First-principles data

Task: estimate the r2SCAN+rVV10 result for triclinic C6H11N2O4P (No. 2).
Answer: electron mass (at 3° from a) 3.0 m_e and electron mass (at 4° from the normal to the ac plane) 9.3 m_e

Q: What does r2SCAN+rVV10 give for orthorhombic BaGa2Se4 (No. 66) (evaluated at temperature T = 600 K)?
A: The lattice thermal conductivity (a) is 2.0 W/(m K), the lattice thermal conductivity (b) is 0.98 W/(m K) and the lattice thermal conductivity (c) is 0.81 W/(m K).

Task: estimate the r2SCAN+rVV10 with HSE06 band edges result for Pnma PrScO3(100) on P4mm BaTiO3(110) (remark: 4f levels left out).
Answer: valence offset (film less substrate) -0.19 eV and conduction offset (film less substrate) 2.59 eV

Task: estimate the r2SCAN+U result for tetragonal Sr2MnAsO6 (No. 87).
Answer: effective density of valence states at 300 K 1.5e+19 per cm³, distance to the next valence band of its spin 0.53 eV and distance to the valence top of the other spin 0.57 eV